First-principles data

With DFT (r2SCAN), we obtain for Ir1 Mo4 Zr9 in P63/mmc a formation energy of -0.2 eV/atom.
With DFT (r2SCAN), we obtain for Y2Ti4Al3N3 in C2/c a 4d-projected local density of states at the Fermi level per eV per yttrium atom of 0.66, a 3d-projected local density of states at the Fermi level per eV per titanium atom of 0.88, a 3p-projected local density of states at the Fermi level per eV per aluminum atom of 0.17 and a 2p-projected local density of states at the Fermi level per eV per nitrogen atom of 0.053.
With GFN1-xTB (tight binding), we obtain for CoSi in Pnma (-2.4% biaxial strain in the (001) plane) (remark: doubtful: it relaxed to a cell whose proportions differ from the given one's by over 8%) an E_strain of 8.612 meV atom⁻¹ and an average in-plane stress (σ_xx + σ_yy)/2 (tensile > 0) of -5.049 GPa.
With DFT (r2SCAN), we obtain for Ag1 As1 O5 Pd1 in C2/c an elastic constant C44 of 26.9 GPa, an elastic constant C55 of 54.7 GPa, an elastic constant C66 of 30.7 GPa, an elastic constant C15 of 33.8 GPa, an elastic constant C25 of 9.8 GPa and an elastic constant C35 of -9.7 GPa.
Calculations on Ca1 Ga1 In2 in I4/mmm with DFT (r2SCAN) yield a formation energy of -0.3 eV/atom.
Calculations on Al1 Ca11 Sb9 in Iba2 with r2SCAN+rVV10 shifted to the HSE06 gap yield a calculated offset of the absorption onset above the band gap of 0.20 eV, an energy at which direct absorption first reaches 10 per micrometre of 1.91 eV, a direct contribution to the absorption coefficient at 589 nm of 21 per μm and an ideal solar cell efficiency for a 0.5 μm thick absorber with direct absorption only of 26.5 %.
Calculations on Ga2 Ni1 Sr2 Zn1 in Ibam with DFT (r2SCAN) yield an interband contribution to ε_2 at 3 eV of 7.7 and an interband contribution to ε_2 at 5 eV of 4.6.
Calculations on the (001) facet of As1 Pd1 S1 in P213 (5.9 Å film) with WC yield a N(E) within ~0.2 eV of E_F of 0.498 states/eV per atom.
With r2SCAN with HSE06 band edges, we obtain for Lu on Cu's site in SrLuCuS3 in Cmcm (in the growth that favours it most) (remark: further charges may be stable) a defect formation energy at the valence band maximum (q = +2) of 0.91 eV, a defect formation energy at the valence band maximum (q = +1) of 3.02 eV and a defect formation energy at the valence band maximum (q = 0) of 5.25 eV.
With HSE06 + spin-orbit coupling, we obtain for Cd2 O1 Te1 in I-42d a Seebeck coefficient at zero doping and T = 300 K of -568 uV/K, a Seebeck coefficient at zero doping and T = 600 K of -265 uV/K and a Seebeck coefficient at zero doping and T = 900 K of -180 uV/K.
With optB88-vdW, we obtain for Ge (germanium) in Cmcm a N(E) within ~0.2 eV of E_F of 0.478 states/eV per atom and an average Fermi velocity of 12.90 10⁵ m/s.
With r2SCAN+rVV10, we obtain for NaAcOBr2 in P4/nmm an in-plane (ab) hole effective mass of 2.9 m₀ and a c-axis hole mass m_h,c of 2.5 m₀.
Calculations on B1 Ge1 Ni4 in C2/c with DFT (r2SCAN) yield a Fermi-level density of states of 0.53 per eV per atom.
With r2SCAN+rVV10 with HSE06 band edges, we obtain for Mg vacancy in MgZnSe2 in Pmn21 (in the growth that favours it most) a formation energy (E_F = E_g/2) of 1.54 eV.
Calculations on CdTc2O8 (cadmium pertechnetate) in P-3m1 with rev-vdW-DF2 yield a volume of 17 Å3/atom.
Calculations on SrSi7P10 in P1 with DFT (r2SCAN) yield a highest polar LO phonon frequency of 537 1/cm.